{"formula": "BiCa4SbS", "sg": "I4mm", "case": "mobile electrons", "xc": "r²SCAN + SOC", "remark": "The undoped crystal's own electrons and holes change the coefficient by 10 μV/K or more up to 10¹⁸ per cm³ at 900 K, and the second set's often at heavier doping and lower temperature too. Those values hang on the gap, and on giving electrons and holes the same relaxation time. r2SCAN usually makes a gap too narrow", "Seebeck coefficient at 900 K (doping 1e+18 per cm³) [μV/K]": -504, "Seebeck coefficient at 900 K (doping 1e+19 per cm³) [μV/K]": -436, "Seebeck coefficient at 900 K (doping 1e+20 per cm³) [μV/K]": -255, "Seebeck coefficient at 900 K (doping 1e+21 per cm³) [μV/K]": -108}
{"formula": "NaAlSi3O8", "sg": "P-1", "case": "electrons", "xc": "HSE06 + SOC", "Seebeck coefficient at 900 K (doping 1e+18 per cm³) [μV/K]": -544, "Seebeck coefficient at 900 K (doping 1e+19 per cm³) [μV/K]": -348, "Seebeck coefficient at 900 K (doping 1e+20 per cm³) [μV/K]": -163}
{"formula": "CeLi8O6", "sg": "R-3", "case": "hole carriers", "xc": "HSE06 + SOC", "Seebeck coefficient at 900 K (doping 1e+18 per cm³) [μV/K]": 847, "Seebeck coefficient at 900 K (doping 1e+19 per cm³) [μV/K]": 648, "Seebeck coefficient at 900 K (doping 1e+20 per cm³) [μV/K]": 450, "Seebeck coefficient at 900 K (doping 1e+21 per cm³) [μV/K]": 252}
{"formula": "Al2BaTe4", "sg": "Cccm", "case": "hole carriers", "xc": "HSE06 + SOC", "Seebeck coefficient at 900 K (doping 1e+18 per cm³) [μV/K]": 673, "Seebeck coefficient at 900 K (doping 1e+19 per cm³) [μV/K]": 475, "Seebeck coefficient at 900 K (doping 1e+20 per cm³) [μV/K]": 281, "Seebeck coefficient at 900 K (doping 1e+21 per cm³) [μV/K]": 107}
{"formula": "stannite SnHgCu2S4", "case": "hole carriers", "xc": "HSE06 + SOC", "Seebeck coefficient at 900 K (doping 1e+18 per cm³) [μV/K]": 204, "Seebeck coefficient at 900 K (doping 1e+19 per cm³) [μV/K]": 507, "Seebeck coefficient at 900 K (doping 1e+20 per cm³) [μV/K]": 324, "Seebeck coefficient at 900 K (doping 1e+21 per cm³) [μV/K]": 149}
{"formula": "MgGa2SiAs4", "sg": "I-42m", "case": "electrons", "xc": "r²SCAN + SOC", "Seebeck coefficient at 900 K (doping 1e+18 per cm³) [μV/K]": -500, "Seebeck coefficient at 900 K (doping 1e+19 per cm³) [μV/K]": -308, "Seebeck coefficient at 900 K (doping 1e+20 per cm³) [μV/K]": -145}
{"formula": "ordered Hf0.5Ti0.5O2", "sg": "I-4m2", "case": "mobile electrons", "xc": "HSE06 + SOC", "Seebeck coefficient at 900 K (doping 1e+18 per cm³) [μV/K]": -677, "Seebeck coefficient at 900 K (doping 1e+19 per cm³) [μV/K]": -479, "Seebeck coefficient at 900 K (doping 1e+20 per cm³) [μV/K]": -282, "Seebeck coefficient at 900 K (doping 1e+21 per cm³) [μV/K]": -96}
{"formula": "Ag2CaSiTe4", "sg": "I-42m", "case": "hole carriers", "xc": "HSE06 + SOC", "Seebeck coefficient at 900 K (doping 1e+18 per cm³) [μV/K]": 675, "Seebeck coefficient at 900 K (doping 1e+19 per cm³) [μV/K]": 478, "Seebeck coefficient at 900 K (doping 1e+20 per cm³) [μV/K]": 286, "Seebeck coefficient at 900 K (doping 1e+21 per cm³) [μV/K]": 121}
{"formula": "NaRbO", "sg": "P4/nmm", "case": "mobile electrons", "xc": "r²SCAN + SOC", "Seebeck coefficient at 900 K (doping 1e+18 per cm³) [μV/K]": -501, "Seebeck coefficient at 900 K (doping 1e+19 per cm³) [μV/K]": -305, "Seebeck coefficient at 900 K (doping 1e+20 per cm³) [μV/K]": -131}
{"formula": "SrCa6O17P4", "sg": "R-3m", "case": "mobile electrons", "xc": "HSE06 + SOC", "Seebeck coefficient at 900 K (doping 1e+18 per cm³) [μV/K]": -564, "Seebeck coefficient at 900 K (doping 1e+19 per cm³) [μV/K]": -367, "Seebeck coefficient at 900 K (doping 1e+20 per cm³) [μV/K]": -180, "Seebeck coefficient at 900 K (doping 1e+21 per cm³) [μV/K]": -46}
{"formula": "AgLaCa2Se4", "sg": "P2/m", "case": "hole carriers", "xc": "r²SCAN + SOC", "remark": "The undoped crystal's own electrons and holes change the coefficient by 10 μV/K or more up to 10¹⁸ per cm³ at 900 K, and the second set's often at heavier doping and lower temperature too. Those values hang on the gap, and on giving electrons and holes the same relaxation time. r2SCAN usually makes a gap too narrow. HSE06 gives these bands a gap of 1.75 eV", "Seebeck coefficient at 900 K (doping 1e+18 per cm³) [μV/K]": 747, "Seebeck coefficient at 900 K (doping 1e+19 per cm³) [μV/K]": 576, "Seebeck coefficient at 900 K (doping 1e+20 per cm³) [μV/K]": 379, "Seebeck coefficient at 900 K (doping 1e+21 per cm³) [μV/K]": 186}
{"formula": "SiSeS", "sg": "P21/c", "case": "hole carriers", "xc": "HSE06 + SOC", "Seebeck coefficient at 900 K (doping 1e+18 per cm³) [μV/K]": 826, "Seebeck coefficient at 900 K (doping 1e+19 per cm³) [μV/K]": 628, "Seebeck coefficient at 900 K (doping 1e+20 per cm³) [μV/K]": 429, "Seebeck coefficient at 900 K (doping 1e+21 per cm³) [μV/K]": 230}
{"formula": "InHgPSe", "sg": "R3m", "case": "mobile electrons", "xc": "r²SCAN + SOC", "remark": "The undoped crystal's own electrons and holes change the coefficient by 10 μV/K or more up to 10¹⁸ per cm³ at 600 K and up to 10¹⁸ at 900 K, and the second set's often at heavier doping and lower temperature too. Those values hang on the gap, and on giving electrons and holes the same relaxation time. r2SCAN usually makes a gap too narrow. HSE06 gives these bands a gap of 0.55 eV", "Seebeck coefficient at 900 K (doping 1e+18 per cm³) [μV/K]": -116, "Seebeck coefficient at 900 K (doping 1e+19 per cm³) [μV/K]": -113}
{"formula": "GaInZnTeS3", "sg": "P1", "case": "hole carriers", "xc": "HSE06 + SOC", "Seebeck coefficient at 900 K (doping 1e+18 per cm³) [μV/K]": 737, "Seebeck coefficient at 900 K (doping 1e+19 per cm³) [μV/K]": 539, "Seebeck coefficient at 900 K (doping 1e+20 per cm³) [μV/K]": 342, "Seebeck coefficient at 900 K (doping 1e+21 per cm³) [μV/K]": 156}
{"formula": "ordered In0.5Al0.5Sb", "sg": "P-4m2", "case": "mobile electrons", "xc": "r²SCAN + SOC", "remark": "The undoped crystal's own electrons and holes change the coefficient by 10 μV/K or more up to 10¹⁸ per cm³ at 900 K, and the second set's often at heavier doping and lower temperature too. Those values hang on the gap, and on giving electrons and holes the same relaxation time. r2SCAN usually makes a gap too narrow. HSE06 gives these bands a gap of 1.02 eV", "Seebeck coefficient at 900 K (doping 1e+18 per cm³) [μV/K]": -536, "Seebeck coefficient at 900 K (doping 1e+19 per cm³) [μV/K]": -374, "Seebeck coefficient at 900 K (doping 1e+20 per cm³) [μV/K]": -208, "Seebeck coefficient at 900 K (doping 1e+21 per cm³) [μV/K]": -106}
{"formula": "Bi2SrBa2", "sg": "Cmc21", "case": "mobile electrons", "xc": "r²SCAN + SOC", "remark": "The undoped crystal's own electrons and holes change the coefficient by 10 μV/K or more up to 10¹⁸ per cm³ at 900 K, and the second set's often at heavier doping and lower temperature too. Those values hang on the gap, and on giving electrons and holes the same relaxation time. r2SCAN usually makes a gap too narrow. HSE06 gives these bands a gap of 0.88 eV", "Seebeck coefficient at 900 K (doping 1e+18 per cm³) [μV/K]": -421, "Seebeck coefficient at 900 K (doping 1e+19 per cm³) [μV/K]": -344, "Seebeck coefficient at 900 K (doping 1e+20 per cm³) [μV/K]": -172, "Seebeck coefficient at 900 K (doping 1e+21 per cm³) [μV/K]": -74}
{"formula": "vacancy-ordered double perovskite cesium tellurium chloride", "case": "mobile electrons", "xc": "HSE06 + SOC", "Seebeck coefficient at 900 K (doping 1e+18 per cm³) [μV/K]": -714, "Seebeck coefficient at 900 K (doping 1e+19 per cm³) [μV/K]": -516, "Seebeck coefficient at 900 K (doping 1e+20 per cm³) [μV/K]": -318, "Seebeck coefficient at 900 K (doping 1e+21 per cm³) [μV/K]": -121}
{"formula": "C4H14F5N2Sc", "sg": "Ibam", "case": "hole carriers", "xc": "r²SCAN + SOC", "remark": "The holes are so heavy that they may hop rather than move in bands, which the calculation assumes", "Seebeck coefficient at 900 K (doping 1e+18 per cm³) [μV/K]": 838, "Seebeck coefficient at 900 K (doping 1e+19 per cm³) [μV/K]": 640, "Seebeck coefficient at 900 K (doping 1e+20 per cm³) [μV/K]": 441, "Seebeck coefficient at 900 K (doping 1e+21 per cm³) [μV/K]": 242}
{"formula": "BeZrSi", "sg": "P63/mmc", "case": "mobile electrons", "xc": "r²SCAN + SOC", "remark": "The undoped crystal's own electrons and holes change the coefficient by 10 μV/K or more up to 10²¹ per cm³ at 300 K, up to 10²¹ at 600 K and up to 10²¹ at 900 K, and the second set's often at heavier doping and lower temperature too. Those values hang on the overlap, and on giving electrons and holes the same relaxation time. HSE06 gives these bands no gap", "Seebeck coefficient at 900 K (doping 1e+18 per cm³) [μV/K]": -15, "Seebeck coefficient at 900 K (doping 1e+19 per cm³) [μV/K]": -16, "Seebeck coefficient at 900 K (doping 1e+20 per cm³) [μV/K]": -20, "Seebeck coefficient at 900 K (doping 1e+21 per cm³) [μV/K]": -48}
{"formula": "AlScSe3", "sg": "Ama2", "case": "mobile electrons", "xc": "r²SCAN + SOC", "Seebeck coefficient at 900 K (doping 1e+18 per cm³) [μV/K]": -742, "Seebeck coefficient at 900 K (doping 1e+19 per cm³) [μV/K]": -543, "Seebeck coefficient at 900 K (doping 1e+20 per cm³) [μV/K]": -346, "Seebeck coefficient at 900 K (doping 1e+21 per cm³) [μV/K]": -160}
{"formula": "tetragonal hafnium dihydride", "case": "mobile electrons", "xc": "HSE06 + SOC", "Seebeck coefficient at 900 K (doping 1e+18 per cm³) [μV/K]": -17, "Seebeck coefficient at 900 K (doping 1e+19 per cm³) [μV/K]": -17, "Seebeck coefficient at 900 K (doping 1e+20 per cm³) [μV/K]": -17, "Seebeck coefficient at 900 K (doping 1e+21 per cm³) [μV/K]": -21}
{"formula": "lithium boron nitride", "sg": "P42/mnm", "case": "hole carriers", "xc": "HSE06 + SOC", "Seebeck coefficient at 900 K (doping 1e+18 per cm³) [μV/K]": 781, "Seebeck coefficient at 900 K (doping 1e+19 per cm³) [μV/K]": 583, "Seebeck coefficient at 900 K (doping 1e+20 per cm³) [μV/K]": 385, "Seebeck coefficient at 900 K (doping 1e+21 per cm³) [μV/K]": 190}
{"formula": "PtGeSe4", "sg": "C2/m", "case": "hole carriers", "xc": "r²SCAN + SOC", "remark": "The undoped crystal's own electrons and holes change the coefficient by 10 μV/K or more up to 10¹⁸ per cm³ at 600 K and up to 10¹⁹ at 900 K, and the second set's often at heavier doping and lower temperature too. Those values hang on the gap, and on giving electrons and holes the same relaxation time. r2SCAN usually makes a gap too narrow. HSE06 gives these bands a gap of 0.94 eV", "Seebeck coefficient at 900 K (doping 1e+18 per cm³) [μV/K]": 145, "Seebeck coefficient at 900 K (doping 1e+19 per cm³) [μV/K]": 339, "Seebeck coefficient at 900 K (doping 1e+20 per cm³) [μV/K]": 225, "Seebeck coefficient at 900 K (doping 1e+21 per cm³) [μV/K]": 91}
{"formula": "indium phosphide", "case": "mobile electrons", "xc": "r²SCAN + SOC", "Seebeck coefficient at 900 K (doping 1e+18 per cm³) [μV/K]": -331, "Seebeck coefficient at 900 K (doping 1e+19 per cm³) [μV/K]": -158}